First-principles data

La3Ru2Ga9 (Immm) | r2SCAN | reflectance at 450 nm: 53 % | reflectance at 550 nm: 58 % | reflectance at 633 nm: 51 % | reflectance at 650 nm: 52 %
NaCa2SbCl8 (P2/m) | r2SCAN+rVV10 | mean net atomic charge of Na from Bader analysis: 0.89 e | mean net atomic charge of Ca from Bader analysis: 1.60 e | mean net atomic charge of Sb from Bader analysis: 1.74 e | mean net atomic charge of Cl from Bader analysis: -0.73 e
LaYZn2As2O2 (P4mm), lithium substitutional on zinc, in the growth regime where the defect forms most readily | r2SCAN with HSE06 band edges | E_f(q = 0, E_F = E_VBM): 0.56 eV | E_f(q = -1, E_F = E_VBM): 0.57 eV
BaSr2MgSi2O8 (P-3m1) | r2SCAN (remark: without LO-TO splitting) | highest optical phonon frequency at Γ: 1013 cm^-1
Dy6Ni2Ga (Immm) | r2SCAN | Re(ε) at 633 nm: -4.0 | imaginary dielectric function ε_2(633 nm): 20
Li3FeHP2O8 (P-1) | HSE06 | calculated minimum direct band gap: 4.35 eV
In4AsP3 (P-43m), hydrogen in an interstitial position | HSE06 | ε(+1/0) − E_v: 1.14 eV | donor ionization energy (+1/0): 0.00 eV
Cs2IBr (R-3m) | r2SCAN+rVV10 | calculated band-gap energy: 4.43 eV